First-principles data

According to r²SCAN, chalcopyrite MgSnAs2 in I-42d, #122 has a net moment of 0.00 μB per atom.